{"formula": "FeRuO4", "sg": "P21/c", "xc": "r²SCAN+U", "bulk modulus K [GPa]": 212}
{"formula": "Zr5CuSb3", "sg": "P63/mcm", "xc": "DFT (r2SCAN)", "total magnetic moment per atom [μ_B/atom]": 0.00}
{"formula": "Ta₃VC₄", "sg": "Pm3̄m, No. 221", "xc": "DFT (r2SCAN)", "D_calc [g cm⁻³]": 12.38, "formation energy ΔE_cp relative to the most competing phases [meV/atom]": 18, "cohesive energy [eV per atom]": 8.02, "Fermi-level density of states [per eV per atom]": 0.32}
{"formula": "TlBiI₄", "sg": "Cmmm, No. 65", "xc": "DFT-PBEsol", "a-axis lattice constant [Å]": 10.95, "b-axis length [Å]": 11.16, "c-axis lattice parameter [Å]": 4.521, "D_calc [g cm⁻³]": 5.537, "nearest-neighbor distance averaged over all atoms [Å]": 3.107}